Simulation summary

[r2SCAN] Al5Ga2N7 [R3m]: cell volume (hexagonal axes, 42 atoms) = 449.4 Å³